Simulation summary

[r²SCAN] Al2Ba3GeSi (No. 44): unit cell volume = 446.3 Å³, number of atoms in the cell = 14, volume per atom = 31.88 Å³
[r2SCAN+D3] rhodochrosite (MnCO3) (R-3c) (remark: D3 may have made this false): unit cell volume (hexagonal axes, 30 atoms) = 303.9 Å³